Task: estimate the DFT-r2SCAN result for Dy4B4O11F2 in C2/c.
Answer: volume per atom 9.9 A^3/atom

Task: estimate the DFT-r2SCAN result for orthorhombic Yb3Ag2HgGe3 in Amm2, No. 38.
Answer: volume per atom 21.1 A^3/atom

Q: What does r2SCAN+U give for monoclinic TlNpVO6 in C2, No. 5?
A: The abs(m_spin) on Np (SOC) is 0.75 μ_B and the spin contribution to the total magnetic moment with SOC is 0.93 μB per formula unit.

Q: What does SCAN+rVV10 give for Cs4Na4PoTe3 in I4mm?
A: The conduction-band effective mass is 0.23 m_0.

Task: estimate the DFT-PBEsol result for monoclinic Sr2CaMgCd2Sb2As2 in Cm, No. 8 (remark: doubtful).
Answer: conduction-band effective mass 0.35 m_0

Task: estimate the DFT-PBEsol result for a La substitutional on Sr (LaSr) in tetragonal SrY3Zn4 in P4/mmm, No. 123 (1 in 4).
Answer: DOS within ~0.4 eV of E_F 0.844 states/eV per atom

Task: estimate the DFT-r2SCAN result for cubic Fe7Co in Im-3m, No. 229.
Answer: density 8.09 g/cm³, energy above the convex hull of competing phases 8 meV per atom, cohesive energy per atom 4.73 eV/atom and N(E_F) 0.74 per eV per atom

Task: estimate the DFT-r2SCAN result for orthorhombic Nb3AlB4 in Pmmm, No. 47.
Answer: ε_1 at 633 nm 5.5 and imaginary part of the dielectric function at 633 nm 22